| Compound | Space group | Functional | Result |
|---|---|---|---|
| Ti2TaMoSe8 | Pmm2 | rev-vdW-DF2 | unit cell volume (Z = 1) 258.7 Å³ |
| NbRhCuIn | F-43m | r²SCAN | unit cell volume 252.5 Å³; number of atoms in the cell 16 |
| CaZn2O3 | P31m | r²SCAN | unit cell volume 161.9 Å³; number of formula units Z 2; volume per atom 13.49 Å³ |
| WPtGe | Pnma | GGA-PBEsol | unit cell volume (12 atoms) 180.2 Å³ |
| ZrCuSi2 | P4/nmm | r²SCAN | unit cell volume (8 atoms) 123.7 Å³ |
| dizirconium carbide | P-3m1 | SCAN+rVV10 | unit cell volume (Z = 1) 51.89 Å³ |
| Co4SiSb2 | P63/mmc | r²SCAN | unit cell volume (Z = 2) 202.2 Å³ |
| ordered Cd0.25Mg0.75Te | Pmm2 | PET-OMat-S (machine-learned potential) | unit cell volume (8 atoms) 279.9 Å³ |
| Rb3LaO3 | Imma | r²SCAN | unit cell volume (28 atoms) 672.6 Å³; volume per atom 24.02 Å³ |
| ditantalum silicide | I4/mcm | r²SCAN+SOC | unit cell volume 191.9 Å³; number of atoms in the cell 12 |
| LiTlZrF6 | P312 | GGA-PBEsol | unit cell volume 153.4 Å³; number of atoms in the cell 9; volume per atom 17.04 Å³ |
| zirconium triiodide | Pmmn | GGA-PBEsol | unit cell volume (Z = 4) 599.2 Å³ |
| fluorite-type SrCl2 | Fm-3m | r²SCAN+rVV10 | unit cell volume 335.6 Å³; number of formula units Z 4 |
| AlHfTe | P4/nmm | r²SCAN+D4 | unit cell volume 130.2 Å³; number of atoms in the cell 6 |
| MgZrZn2 | P4/mmm | GGA-PBEsol | unit cell volume (Z = 1) 69.31 Å³; volume per atom 17.33 Å³ |
| Bi2OS2 | Ibam | DFT-LDA | unit cell volume 419.7 Å³; number of atoms in the cell 20; volume per atom 20.99 Å³ |